Formula; Symmetry; Method; Result
ScHf3N4; R-3m; r²SCAN; "ρ 11.47 g/cm³; energy above the convex hull of competing phases 32 meV atom⁻¹; cohesive energy of the solid 7.31 eV per atom; total density of states (TDOS) at E_F 0.26 per eV per atom"
Y5Ag2In; I4/mcm; r²SCAN; "Fermi-surface rms average of v_F 1.85 ×10⁵ m/s; maximum Drude plasma frequency 2.08 eV"